| crystal | space group | functional | result |
|---|---|---|---|
| MgCrPd14 | P4/mmm | DFT (r2SCAN) | number of electrons in occupied 3d states per Cr atom 4.8; band center ε_3d − EF of occupied Cr states -1.91 eV; number of electrons in occupied 4d states per Pd atom 9.3; band center ε_4d − EF of occupied Pd states -2.58 eV |
| Rh2PrP2 | P4/nmm, #129 | DFT (r2SCAN) | number of electrons in occupied 5d states per Pr atom 2.3; band center ε_5d − EF of occupied Pr states -2.95 eV; number of electrons in occupied 4d states per Rh atom 8.3; band center ε_4d − EF of occupied Rh states -3.35 eV; number of electrons in occupied 3p states per P atom 3.5; band center ε_3p − EF of occupied P states -4.57 eV |
| BaCa2Au2 | I4/mmm | DFT (r2SCAN) | number of electrons in occupied 5p states per Ba atom 6.0; band center ε_5p − EF of occupied Ba states -14.51 eV; number of electrons in occupied 5d states per Au atom 9.8; band center ε_5d − EF of occupied Au states -4.80 eV |
| Fr3GaO3 | C2/m | r2SCAN+rVV10 | number of electrons in occupied 4s states per Ga atom 0.6; centroid of the occupied Ga 4s PDOS (E_VBM = 0) -5.24 eV; number of electrons in occupied 4p states per Ga atom 0.8; centroid of the occupied Ga 4p PDOS (E_VBM = 0) -2.30 eV; number of electrons in occupied 2p states per O atom 5.2; centroid of the occupied O 2p PDOS (E_VBM = 0) -0.97 eV |